Computed values

At the HSE06 level, K2U3O8(IO3)4 [P-1] shows a calculated minimum vertical gap between the valence and conduction bands of 4.06 eV. According to HSE06, (C4H4N2)(C2I2) [P-1] has a calculated minimum vertical gap between the valence and conduction bands of 3.51 eV. At the HSE06 level, KRhRuCl6 [P312] shows a calculated minimum vertical gap between the valence and conduction bands of 2.10 eV and a calculated E_gap with SO coupling of 1.96 eV. At the r²SCAN+U level, Na2NpCl5 [Cmcm] shows a calculated minimum vertical gap between the valence and conduction bands of 2.77 eV and a calculated E_gap with SO coupling of 2.71 eV.